Computed values

crystal & space group & method & result \\
\hline
NbBa$_{2}$S$_{4}$ & I4/mmm & r2SCAN+rVV10 & average Bader volume of Ba 26.7 Å^3; average Bader volume of Nb 12.2 Å^3; average Bader volume of S 29.0 Å^3 \\
Ac$_{2}$YTl$_{3}$Se$_{6}$ & C2/m & r2SCAN+rVV10 & average Bader volume of Tl 32.4 Å^3; average Bader volume of Y 15.7 Å^3; average Bader volume of Ac 25.8 Å^3; average Bader volume of Se 36.7 Å^3 \\